DFT results

1. Zr<sub>6</sub>CN<sub>5</sub> (P-3m1): r2SCAN+SOC unit cell volume (12 atoms) 146.8 Å³, volume per atom 12.23 Å³
2. Zr3NbC4 (R-3m): MACE-MPA-0 (machine-learned potential) unit cell volume (hexagonal axes, 24 atoms) 305.3 Å³